First-principles data

DFT (PBEsol) gives ordered In0.25Ga0.5Al0.25As (space group Pmm2, no. 25) (biaxially strained by +0.8% in the (100) plane) a lowest optical-branch frequency at the BZ center (negative for an imaginary mode) of 52.39 cm⁻¹.
DFT (PBEsol) gives ordered Sr0.5Ca0.5S0.5Se0.5 (space group R3m, no. 160) a lowest optical-branch frequency at the BZ center (negative for an imaginary mode) of 120.6 cm⁻¹, an average ε_∞ of 5.350, a n_∞ (orientational average) of 2.313 and a birefringence (n_e − n_o) of -0.002.
PET-OMAD-S (machine-learned potential) gives δ-Pd2Al3 (space group P-3m1, no. 164) (3 GPa) a lowest optical-branch frequency at the BZ center (negative for an imaginary mode) of 152.4 cm⁻¹.
r2SCAN meta-GGA predicts that Fr2CdH4 (space group I4/mmm, no. 139) (shear strain of +1.8% between the [001] and [110] directions) has a lowest optical-branch frequency at the BZ center (negative for an imaginary mode) of -139.2 cm⁻¹.
optB88-vdW predicts that lead diselenide (PbSe2) (space group I4/mcm, no. 140) has a lowest optical-branch frequency at the BZ center (negative for an imaginary mode) of -30.40 cm⁻¹.
DFT (PBEsol) gives ScHfTaO6 (space group P42nm) (+1.5% uniaxial strain along [100]) a lowest optical-branch frequency at the BZ center (negative for an imaginary mode) of 60.54 cm⁻¹, an average ε_∞ of 5.134 and a n_∞ (orientational average) of 2.266.
When unstrained ZnSe (F-43m) is measured, the refractive index is 2.43 (below the gap). When unstrained ZnSe (cubic, F-43m) is measured, the electronic permittivity is 5.9. DFT (PBEsol) predicts that wurtzite zinc(II) selenide (space group P63mc, no. 186) (biaxially strained by -4.5% in the (10-10) plane) has a lowest optical-branch frequency at the BZ center (negative for an imaginary mode) of 43.44 cm⁻¹, an average ε_∞ of 7.263 and a n_∞ (orientational average) of 2.695.
r2SCAN meta-GGA gives BeCd3Se4 (space group I-42m, no. 121) a lowest optical-branch frequency at the BZ center (negative for an imaginary mode) of 50.13 cm⁻¹, an average ε_∞ of 6.339 and a n_∞ (orientational average) of 2.518.
CHGNet 0.3.0+D3(BJ) (machine-learned potential) gives Nb2O2IBr3 (space group P1) (+3% uniaxial strain along [010], other dimensions held) a lowest optical-branch frequency at the BZ center (negative for an imaginary mode) of 31.07 cm⁻¹.
DFT (PBEsol) gives MgLuAlO4 (space group Imma) a lowest optical-branch frequency at the BZ center (negative for an imaginary mode) of 71.93 cm⁻¹, an average ε_∞ of 3.631 and a n_∞ (orientational average) of 1.906.
HSE06 hybrid DFT predicts that LaCo2Ga (space group R-3m, no. 166) has a lowest optical-branch frequency at the BZ center (negative for an imaginary mode) of 65.34 cm⁻¹.
r2SCAN meta-GGA predicts that Al6Si5 (space group R-3c, no. 167) (biaxially strained by -0.8% in the (0001) plane) has a lowest optical-branch frequency at the BZ center (negative for an imaginary mode) of 71.01 cm⁻¹.
DFT (PBEsol) gives ordered LuCl1.5I1.5 (space group P-6, no. 174) a lowest optical-branch frequency at the BZ center (negative for an imaginary mode) of 26.03 cm⁻¹, an average ε_∞ of 4.331 and a n_∞ (orientational average) of 2.081.
r2SCAN meta-GGA predicts that YLuBiO2 (space group I4mm, no. 107) has a lowest optical-branch frequency at the BZ center (negative for an imaginary mode) of 52.44 cm⁻¹.
r2SCAN meta-GGA predicts that La2NbAsO8 (space group I-4m2) (-1% biaxial strain in the (100) plane) has a lowest optical-branch frequency at the BZ center (negative for an imaginary mode) of 68.81 cm⁻¹, an average ε_∞ of 3.572 and a n_∞ (orientational average) of 1.890.
PET-OMAD-S+D3(BJ) (machine-learned potential) predicts that hafnium(IV) chloride (HfCl4) (space group I-42m, no. 121) has a lowest optical-branch frequency at the BZ center (negative for an imaginary mode) of 70.82 cm⁻¹.